According to r2SCAN, rhombohedral NaLaSe₂ (R3̄m) has a density ρ of 4.64 g cm⁻³, a signed distance to the hull of all other phases (positive above) of -61 meV per atom and a cohesive energy of 4.54 eV/atom.